Calculations on an a-SiO2/largely crystalline HfO2 stack with a dipole layer of 50% Sc/50% Y oxide with DFT-r2SCAN (remark: a learned potential made the glass) yield a ΔVT of -0.287 V, a thickness increment Δt of 2.338 Å and an energy per cation with respect to the bulk crystalline oxide of 0.103 eV.

With r2SCAN+rVV10, we obtain for Bi(0001) on MoC(10−11) (tungsten carbide structure) a reversible work per unit area to separate the interface into two free surfaces of 1.18 J/m^2, a work of adhesion (limited to the metal's work of cohesion) of 0.62 J/m^2, a contact angle θ of 0 ° and an equilibrium interfacial distance d0 of 2.56 Å.